Simulation summary

1. Al3.5Ru0.5C3 (R-3m), chemically disordered alloy: hybrid DFT (HSE06) calculated electronic band gap 0.61 eV